DFT results

Within r2SCAN, Al2InAgO4 (space group P-6m2) is found to have a unit-cell volume (Z = 1) of 90.89 Å³.
Within r2SCAN, Ba5SrSO5 (space group Cm) is found to have a unit cell volume (24 atoms) of 539.9 Å³ and a volume per atom of 22.50 Å³.
Within r2SCAN, SnZrS3 (space group Pnma) is found to have a unit cell volume (Z = 4) of 499.6 Å³ and a volume per atom of 24.98 Å³.
Within r²SCAN+rVV10, Ge5Se4S (space group Pnma) is found to have a unit cell volume of 926.8 Å³ and a number of atoms in the cell of 40.